PBEsol run on Al4PNSb2 (space group P-4m2) finished: softest optical mode frequency at q = 0 (negative if unstable) = 48.35 cm-1